Simulation summary

| compound | space group | system | theory | remark | result | measured |
|---|---|---|---|---|---|---|
| P-3m1 SnS2(0001) on Cmcm Ca3VN3(010) | - | - | r2SCAN+rVV10 with HSE06 band edges | - | hole barrier from SnS$_{2}$ into Ca$_{3}$VN$_{3}$ -1.36 eV; electron barrier from Ca$_{3}$VN$_{3}$ into SnS$_{2}$ -0.989 eV | - |
| YbCuW2O8 | P2/c | at 600 K | r2SCAN meta-GGA | - | cubic anharmonic force as a percentage of the harmonic force at classical thermal displacements 23; four-phonon share of heat-carrying phonon scattering in per cent 15; percentage contribution of tunneling to thermal conductivity 45 | - |
| triclinic ZrSr$_{4}$N$_{4}$ | P$\bar{1}$ | positive charge carriers (holes) | HSE06 + spin-orbit coupling | - | Seebeck coefficient at 300 K and a carrier concentration of 1e+18 cm⁻³ 610 μV K⁻¹; Seebeck coefficient at 300 K and a carrier concentration of 1e+19 cm⁻³ 413 μV K⁻¹; Seebeck coefficient at 300 K and a carrier concentration of 1e+20 cm⁻³ 224 μV K⁻¹; Seebeck coefficient at 300 K and a carrier concentration of 1e+21 cm⁻³ 70 μV K⁻¹ | - |
| monoclinic IrLa$_{4}$O$_{7}$ | C2/m | [010] axis strained uniaxially by -3% | r2SCAN meta-GGA | - | lattice constant a 13.74 Å; cell length b 3.829 Å; unit-cell parameter c 9.609 Å; mass density 7.745 g/cm^3; mean nearest-neighbor separation 2.211 Å; shortest O nearest-neighbour distance 1.915 Å | - |
| rhombohedral CuRb$_{5}$As$_{2}$ | R$\bar{3}$m | lattice fixed to that of Cs$_{5}$CuAs$_{2}$ | DFT-LDA | - | computed band-gap energy 0.00 eV | - |
| CaMg2SbAs | P3m1 | electrons | HSE06 + spin-orbit coupling | - | Seebeck coefficient at 300 K and a carrier concentration of 1e+18 cm⁻³ -532 μV K⁻¹; Seebeck coefficient at 300 K and a carrier concentration of 1e+19 cm⁻³ -336 μV K⁻¹; Seebeck coefficient at 300 K and a carrier concentration of 1e+20 cm⁻³ -156 μV K⁻¹; Seebeck coefficient at 300 K and a carrier concentration of 1e+21 cm⁻³ -39 μV K⁻¹ | - |
| rhombohedral V$_{8}$TaZr$_{3}$ | R3m | - | r2SCAN meta-GGA | - | smallest vanadium–vanadium separation d$_{min}$ 2.54 Å; NN Zr–V separation 2.95 Å; NN Ta–V separation 2.96 Å | - |
| HfSnMoO₆ | P4₂nm | - | r2SCAN meta-GGA | - | antiferromagnetic ordering temperature 58 K; magnetic transition temperature from mean-field theory (MFT) 79 K; asymptotic Curie temperature -107 K; magnon energy bandwidth 22 meV; largest spin-wave velocity 11 km/s | - |
| half-Heusler RuVSb | - | H$_{\mathrm{i}}$ defect, at the chemical potential limit most favorable to the defect | r2SCAN with HSE06 band edges | further charges may be stable | ΔE$_{f}$(q = +1) with the Fermi energy at the VBM 0.68 eV; ΔE$_{f}$(q = -1) with the Fermi energy at the VBM 2.86 eV | - |
| orthorhombic Mn$_{5}$B$_{6}$ | Cmmm | - | r2SCAN+rVV10 | - | mass density 6.28 g/cm^3; formation energy ΔE$_{cp}$ relative to the most competing phases 19 meV per atom; cohesive energy E$_{c}$ 5.45 eV atom⁻¹; N(E$_{F}$) 0.29 per eV per atom | - |
| K | Fm-3m | - | r2SCAN meta-GGA | metallic, and in good metals electrons carry most of the heat | ratio of bulk modulus to shear modulus 2.98; longitudinal sound velocity 2.43 km/s; shear-wave speed c$_{s}$ 1.17 km/s; average sound speed v$_{avg}$ 1.32 km/s; Debye temperature T$_{D}$ 92 K; minimum lattice contribution to the thermal conductivity 0.15 W/mK | K (Im-3m): longitudinal speed of sound = 2.275 km/s (298 K, quasi-isotropic), transverse speed of sound = 1.22 km/s (293 K); K (bcc, Im-3m): Debye temperature = 91.1 K |
| rhombohedral AlGa$_{6}$As$_{7}$ | R3m | - | r2SCAN meta-GGA | - | mass density 5.05 g/cm^3; formation energy ΔE$_{cp}$ relative to the most competing phases 0 meV per atom; cohesive energy E$_{c}$ 3.39 eV atom⁻¹ | - |
| monoclinic ZrHf$_{2}$S$_{4}$Se$_{2}$ | C2 | nanosheet, 2-layer slab | rVV10 | - | cleavage energy E$_{cl}$ 0.38 J m⁻² | - |
| tetragonal Ce$_{5}$LiS$_{8}$ | I$\bar{4}$ | - | r2SCAN meta-GGA | - | conduction-band effective mass parallel to the ab plane 16 mₑ; electron effective mass along the c axis 25 mₑ | - |
| tetragonal Sn$_{2}$ZnMgAs$_{4}$ | I$\bar{4}$ | Li$_{\mathrm{Mg}}$ defect | HSE06 hybrid DFT | - | (0/-) CTL above the VBM 0.02 eV; (0/-) CTL below the CBM 0.95 eV | - |
| tetragonal BiHfCa | P4/nmm | - | r2SCAN+rVV10 | - | Re(ε) at 633 nm -0.05; Im(ε) at 633 nm 15 | - |
| orthorhombic In$_{5}$AuLa$_{6}$ | Immm | - | r2SCAN meta-GGA | - | atomic volume 30.4 A^3/atom | - |
| (111) cubic IrScLiSb surface | F$\bar{4}$3m | - | r2SCAN meta-GGA | may be polar | surface energy σ 1.24 J m⁻² | - |
| tetragonal In$_{5}$CrMg | P4/mmm | - | r2SCAN meta-GGA | - | product of resistivity and electron mean free path along the least favourable axis 15.7 ×10⁻¹⁶ Ω m²; transport spin polarization P$_{t}$ 3 % | - |
| tetragonal USb$_{2}$ | P4/nmm | Si$_{\mathrm{Sb}}$ defect (5-fold site), site fraction 1/16 | r2SCAN meta-GGA | - | electron spin polarization in an energy window around E$_{F}$ 0.14 %; total spin magnetic moment of the cell 0.651 μ_B; max. atomic spin moment m$_{s}$ 2.091 μ_B | - |
| orthorhombic BiBa$_{4}$AsO$_{8}$ | Cmmm | [100] axis strained uniaxially by +1.5% | HSE06 hybrid DFT | - | lattice constant a 5.930 Å; cell length b 13.42 Å; unit-cell parameter c 5.886 Å; mass density 6.815 g/cm^3; mean nearest-neighbor separation 2.190 Å; shortest Bi nearest-neighbour distance 2.294 Å | - |
| Nb6MoIr | Amm2 | - | r2SCAN meta-GGA | - | 4d-projected local density of states at the Fermi level per eV per niobium atom 0.44; 4d-projected local density of states at the Fermi level per eV per molybdenum atom 0.39; 5d-projected local density of states at the Fermi level per eV per iridium atom 0.25 | - |
| hexagonal VYN$_{2}$ | P6$_{3}$/mmc | - | r2SCAN meta-GGA | - | heat of formation -1.38 eV atom⁻¹ | - |
| trigonal NiTlNaF$_{6}$ | P$\bar{3}$1c | - | r2SCAN+U | - | spontaneous magnetization 0.19 T | - |